DFT results

crystal; space group; system; theory; computed band gap [eV]; expt.
orthorhombic O9Ta2Zr2; Amm2; -; HSE06; 4.31; -
KSnS3; P-1; -; HSE06; 2.30; -
tetragonal FK3O8Ta2Tc; P4/mmm; -; HSE06; 0.00; -
tetragonal CuGa6La; P4/mmm; lattice parameters set to LaAgGa6 values; HSE06; 0.00; -
ZrRuSi; P-62m; +3% uniaxial strain along [11-20]; LDA; 0.00; unstrained ZrRuSi (Fe2P type, P-62m): band gap 0 eV (a metal, no gap)
orthorhombic AlN2Sc; Pmc21; -; HSE06; 2.91; -
SrCeSiO5; C2/c; -; HSE06; 4.18; -
trigonal Au2ScSi2Y; P3m1; -; HSE06; 0.00; -
ScCrTaO7; C2/c; -; r2SCAN+rVV10; 2.31; -
Zn2SnTe2Se2; P2; at 6 GPa; HSE06; 0.49; -
triclinic C12H12CuN10O6; P-1; -; HSE06; 3.86; -
tetragonal Se5TeTl4; I4/m; -; r2SCAN+rVV10; 0.00; -
orthorhombic CaMnOSe; Cmc21; -; r2SCAN; 2.46; -
Cu2HgIn2S5; Cm; -; PBEsol; 0.00; -
orthorhombic C2Sr5Te; Imm2; -; r2SCAN; 0.00; -
triclinic C8H12N4; P-1; pressurized to 2 GPa; HSE06+D3(BJ); 4.67; -
rhombohedral CdS; R3m; -; HSE06; 2.17; CdS (hexagonal, P63mc): band gap 2.53 eV
SrP3; C2/m; -; HSE06; 0.92; -
monoclinic Br2Ca3O2; C2/m; -; HSE06; 4.77; -
NiSeS; P213; -; HSE06; 1.93; -
cubic Rh2SbSc; Fm-3m; -; r2SCAN; 0.00; -
Ca2SiO3(OH)2; Pbca; -; HSE06; 6.50; -
alpha-O5V2; Pmmn; ε_biax = +3% in the (100) plane, all other strains zero; HLE17; 1.95; unstrained O5V2 (orthorhombic, Pmmn): optical gap 2.2 eV (single crystal, optical absorption edge)
LaCo2Ga5; Immm; -; HSE06; 0.00; -